Simulation summary

With DFT-r2SCAN, we obtain for SrCaCuGe$_3$ in No. 69 a CIE L* of 73, an a* coordinate in CIELAB color space of -1, a b* (CIELAB color) of -2 and a chroma C* of 3.

Calculations on CrV(PO4)2 in P1 with r2SCAN+U yield an energy above the convex hull of 57 meV atom⁻¹ and a volumetric mass density of 3.47 g/cm³.

Calculations on Rb$_8$Sb$_2$S in No. 71 with r2SCAN+rVV10 yield a NN Rb–S separation of 3.28 Å, a nearest-neighbour Rb–Rb distance of 3.59 Å and a NN Rb–Sb separation of 3.73 Å.

Calculations on a neutral interstitial Ar atom in Sc$_8$SnSb$_5$ in No. 82 (28-atom cell, from the pure elements) with r2SCAN+rVV10+SOC (remark: doubtful: it includes the strain energy of another functional's geometry) yield a defect formation enthalpy ΔH$_f$ of 5.56 eV.

Calculations on a (0 0 1) slab of ZrIn in No. 123 (In-terminated, with Zr beneath and, on the other side, Zr-terminated, with In beneath) with DFT-r2SCAN yield a mean specific surface energy of 1.85 J m-2 and a mean direction-averaged surface stress (tensile positive) of 1.1 N/m.

Calculations on C$_{10}$H$_{20}$MnO$_{12}$ in No. 2 with r2SCAN+U+rVV10 yield a stiffness coefficient c$_{45}$ of -10.1 GPa, a stiffness coefficient c$_{46}$ of 5.0 GPa and a stiffness coefficient c$_{56}$ of -12.9 GPa.

Calculations on a Zr atom occupying an Y lattice site in SrYF$_5$ in No. 15 with r2SCAN with HSE06 band edges yield a no-phonon line energy for hole trapping by the defect in charge state 0 of 7.08 eV, a lattice relaxation energy for hole capture by the 0 charge state of 1.61 eV, an average vibrational quantum for hole capture by a center of charge 0 of 52 meV, a lower bound on the Huang–Rhys factor S for hole capture in charge state 0 of 31.2, a classical activation barrier to radiationless hole capture at a centre of charge 0 of 4.65 eV and a vertical emission energy for radiative hole capture by the 0 state of 5.47 eV.

Calculations on K$_2$AgP in No. 63 with AMSET without the carriers' screening of phonons (r2SCAN's bands fitted to HSE06's, with spin-orbit coupling) yield an AMSET-calculated electron mobility μ$_e$ at 600 K of 18 cm²/Vs, a maximum n-type power factor at 600 K (AMSET) of 4.2 μW/(cm K²), a Seebeck coefficient calculated with AMSET at 600 K and an electron concentration of 10¹⁹ cm⁻³ of -302 uV/K, a peak dimensionless figure of merit for electron carriers at 600 K with an assumed phonon thermal conductivity κ$_{ph}$ of 0.20, a second-best-axis μ$_n$ at 600 K computed with AMSET of 9 cm²/Vs and an electron POP scattering rate at 600 K (undoped crystal) of 239.2 per ps.

Calculations on PbSnMgSe$_3$ in No. 11 with DFT-HSE06 yield an avg. NN distance at the Mg site (4 neighbors) of 2.578 Å.

With vdW-DF3-opt1, we obtain for a sheet of Ni5AlSe2 in I4/mmm (2 layers) a workfunction of 4.94 eV.

Calculations on a sheet of HfZrSeTe3 in Cm (1 layer) with rVV10 yield a cleaving energy of 0.40 J m-2.

With DFT-PBEsol, we obtain for Sn$_5$C$_4$Ge in No. 119 a lowest optical-branch frequency at the BZ center (negative for an imaginary mode) of 40.60 cm⁻¹.

Calculations on La$_6$ZnGaIn$_4$ in No. 139 with SevenNet-l3i5 (machine-learned potential) yield a Debye temperature derived from elastic moduli of 126.2 K.

Calculations on Mg$_5$Ga$_2$ in No. 15 with DFT-r2SCAN yield an avg. Bader charge (Mg) of 1.39 e and an avg. Bader charge (Ga) of -3.47 e.

Calculations on Ca2Ga3Ge in Cm with DFT-r2SCAN yield a N(E) within ~0.2 eV of E$_F$ of 0.337 states/eV per atom, a polarization-averaged intraband plasma energy of 3.624 eV and a product of resistivity and electron mean free path, averaged over directions of 22.27 10⁻¹⁶ Ω m².

With DFT-HSE06, we obtain for interstitial O in tetragonal SrSnO$_3$ in No. 140 (remark: further charges may be stable) a (+1/0) donor level above the valence band of 0.37 eV, a (+1/0) donor level below the conduction band of 3.11 eV, a (0/-2) transition level above the valence band of 3.10 eV and a (0/-2) transition level below the conduction band of 0.37 eV.

Calculations on Sr$_3$YNi$_2$O$_8$ in No. 38 with r2SCAN+U yield a (ρλ)_max (worst transport axis) of 686 ×10⁻¹⁶ Ω m² and a transport spin polarization P$_t$ of 100 %.

With r2SCAN+rVV10, we obtain for C26H30Cl2F2N4O2Pd in P-1 a ΔE$_f$ of -0.25 eV/atom.

Calculations on FeNi$_6$Pd in No. 123 with DFT-r2SCAN yield a (ρλ)_max (worst transport axis) of 9.44 ×10⁻¹⁶ Ω m² and a transport spin polarization P$_t$ of 58 %.

Calculations on Sc2Cu6Ge in C2/m with SevenNet-0 (machine-learned potential) (remark: doubtful: it relaxed to a cell whose proportions differ from the given one's by over 8%) yield a ΔE$_f$ of -0.26 eV/atom.

Calculations on a (0 3 1) slab of NbI$_2$Cl$_2$ in No. 71 with r2SCAN+rVV10 yield a surface energy σ of 0.15 J m-2.

Calculations on Cs$_3$BO$_3$ in No. 176 with DFT-r2SCAN yield a ΔE$_f$ of -2.05 eV/atom.

Calculations on CuHg$_2$GaSe$_4$ in No. 121 with DFT-HSE06 yield a computed band gap E$_g$ of 0.48 eV.

With r2SCAN+rVV10, we obtain for Pd$_3$V$_2$S$_8$ in No. 164 an average on-site force constant of Pd of 159 N/m, an average on-site force constant of V of 420 N/m and an average on-site force constant of S of 169 N/m.

With DFT-r2SCAN, we obtain for SrCaCuAs$_2$ in No. 36 a mean Sr Bader volume of 21.1 Å^3, a mean Ca Bader volume of 13.5 Å^3, a mean Cu Bader volume of 16.5 Å^3 and a mean As Bader volume of 35.3 Å^3.

With DFT-PBEsol, we obtain for Ag$_2$CdZn$_3$AlGaS$_8$ in No. 1 a compression modulus of 73 GPa.

With r2SCAN+U, we obtain for Na3Ni(AsO4)(CO3) in P21/m an effective mass of electrons at an angle of 11° to the crystallographic a axis of 1.6 m₀, an electron mass 11° off the ab-plane normal of 3.5 m₀ and an effective electron mass in the b direction of 5.9 m₀.

Calculations on the I4/mcm Ba$_3$TiS$_5$(001)/F-43m SiC(100) interface with r2SCAN+rVV10 with HSE06 band edges yield a VBO (Ba$_3$TiS$_5$ − SiC) of -0.50 eV and a CBO (Ba$_3$TiS$_5$ − SiC) of -0.52 eV.

Calculations on 1L antimonene on a WSi$_2$(110) electrode with r2SCAN+rVV10 with HSE06 band edges (remark: the sheet didn't stay whole; this method failed a lab check: a barrier's change between two contacts, against spectra) yield an n-type Schottky barrier of 0.798 eV and a p-type Schottky barrier of 0.671 eV.

Calculations on TiCu$_2$ in No. 191 with DFT (LDA) yield a computed band gap E$_g$ of 0.00 eV.

Calculations on Ti$_6$NbMn$_2$ in No. 12 with DFT-r2SCAN yield a real part ε$_1$ of the complex permittivity for 633 nm light of 3.4 and an imaginary part of the dielectric function at 633 nm of 30.

With r2SCAN with HSE06 band edges, we obtain for an Al atom occupying a Mg lattice site in Mg$_2$NF in No. 141 (in the growth that favours it most) a charge-state +1 formation energy (E$_F$ at the VB maximum) of -1.28 eV, a charge-state 0 formation energy (E$_F$ at the VB maximum) of 2.28 eV and a charge-state -1 formation energy (E$_F$ at the VB maximum) of 6.20 eV.